| Crystal | Space group | Method | Result |
|---|---|---|---|
| NaVOBr3Cl | P1, triclinic | rVV10 | conventional cell volume 167.0 Å³; number of atoms in the cell 7; volume per atom 23.85 Å³ |
| TlBi2 | P6/mmm, hexagonal | r2SCAN+rVV10 | conventional cell volume (Z = 1) 93.69 Å³; volume per atom 31.23 Å³ |
| GeSi5 | P3m1, trigonal | GFN1-xTB (tight binding) | conventional cell volume (6 atoms) 134.0 Å³ |
| silver bismuthate | C2/m, monoclinic | BEEF-vdW | conventional cell volume 328.2 Å³; number of atoms in the cell 20 |
| TiF2Br2 | Cmmm, orthorhombic | PBE+D3(BJ) | conventional cell volume (10 atoms) 246.2 Å³; volume per atom 24.62 Å³ |
| Cs2Sb2SSe3 | P1, triclinic | PBEsol | conventional cell volume 309.6 Å³; number of formula units Z 1; volume per atom 38.70 Å³ |
| CsPrZnSe3 | Cmcm | r2SCAN+rVV10 | conventional cell volume 757.4 Å³; number of formula units Z 4; volume per atom 31.56 Å³ |
| ZrNCl | R-3m | PBE+D3(BJ) | conventional cell volume (hexagonal axes) 309.2 Å³; number of formula units Z 6; volume per atom 17.18 Å³ |
| CsTlIn2ICl3 | Cm, monoclinic | PET-MAD-S 1.6 (machine-learned potential) | conventional cell volume 1206 Å³; number of atoms in the cell 32 |
| LiScGeO4 | Pnma | r2SCAN+rVV10 | conventional cell volume (Z = 4) 313.9 Å³ |
| Mg6InBi5 | P-1, triclinic | PBEsol | conventional cell volume 322.1 Å³; number of atoms in the cell 12 |
| Ba2ZrTiO6 | P4mm | HSE06 | conventional cell volume 138.3 Å³; number of atoms in the cell 10 |